Simulation summary

## SrGeH₆ (R3̄m)
PET-OMAD-S (machine-learned potential) results
cell volume (hexagonal axes, Z = 3): 240.7 Å³

## Mg₁₇PdGa₁₁ (Cm)
r2SCAN meta-GGA results
cell volume: 1099 Å³
number of atoms in the cell: 58
volume per atom: 18.94 Å³

## Mg₃Pd (P6₃/mmc)
r2SCAN meta-GGA results
volume of the conventional unit cell (8 atoms): 155.1 Å³

## PbFCl-type LaSeF
r2SCAN meta-GGA results
conventional cell volume (6 atoms): 123.9 Å³